Simulation summary

vdW-DF-C09 gives a sheet of ScHCl (R-3m) (1 layer) a cleavage energy Ecl of 0.34 J/m².

r2SCAN gives LuGa3O6 (I41/acd) an average volume per atom of 11.1 A^3/atom.

r2SCAN predicts that La2Pd3ZnP4 (P-4m2) has an unscreened Drude plasma frequency ħω_p of 3.01 eV, a smallest principal value of unscreened ħω_p of 2.27 eV, a lowest plasmon energy ħω_pl of 15.72 eV, an opaque-surface solar absorptance α_sol of 49 %, a luminous transmittance T_lum for a 10 nm thin film of 30 % and a width of the energy range where the principal components of Re ε differ in sign of 0.00 eV.

r2SCAN gives ZrRuGa5 (P4/mmm) (remark: metallic, and in good metals electrons carry most of the heat) a bulk-to-shear modulus ratio of 2.18, a vl of 5.04 km/s, a speed of sound (transverse waves) of 2.69 km/s, a Debye-averaged speed of sound of 3.00 km/s, a θD of 349 K and a minimal lattice thermal conductivity (k_min) of 0.88 W m⁻¹ K⁻¹.